DFT results

compound, space group, functional, CIE L*, CIE a*, CIELAB yellow-blue coordinate b*, chroma C*
VRh5Zn2, "I4/mmm, no. 139", DFT (r2SCAN), 87, 0.00, -2, 2